First-principles data

formula	symmetry	theory	result
Na4GaBr5	No. 12	PET-OMat-S (machine-learned potential)	unit cell volume (Z = 2) 570.6 Å³
Mg2HfZrO6	No. 146	r2SCAN	unit cell volume (hexagonal axes, 30 atoms) 342.9 Å³; volume per atom 11.43 Å³
In2GaP3	No. 8	r2SCAN	unit cell volume (Z = 2) 285.3 Å³; volume per atom 23.78 Å³
CrMnAsF	No. 11	r2SCAN+rVV10	unit cell volume 673.4 Å³; number of atoms in the cell 48
ZnSiN2	No. 187	PBE+D3(BJ)	unit cell volume (Z = 1) 46.07 Å³; volume per atom 11.52 Å³
W3Mo5N8	No. 12	PET-OMat-S (machine-learned potential)	unit cell volume (32 atoms) 323.2 Å³
FrKNaSb	No. 164	PET-MAD-S 1.6+D3(BJ) (machine-learned potential)	unit cell volume 338.7 Å³; number of formula units Z 2
Nb2MoAl	No. 40	r2SCAN+SOC	unit cell volume 265.7 Å³; number of atoms in the cell 16